DFT results

PBE predicts that LiTaW3B5 [P-1, no. 2] has a unit cell volume of 207.8 Å³ and a number of formula units Z of 2.
PET-OMat-S (machine-learned potential) gives Li2Sb [P4/nmm, no. 129] a unit-cell volume (6 atoms) of 120.8 Å³.
HSEsol gives Zr6Nb [R-3, no. 148] a unit cell volume (hexagonal axes, Z = 3) of 457.9 Å³.
r2SCAN gives Nb10Mo [C2/m] a cell volume (Z = 2) of 390.6 Å³ and a volume per atom of 17.76 Å³.